Computed values

- Al2 Mg1 Rh4 Y1 (P4/mmm, #123): r2SCAN meta-GGA absorption of a small sphere in water (400 to 700 nm) 17 μm²/μm³, absorption of a small sphere in water (700 to 1350 nm) 5.3 μm²/μm³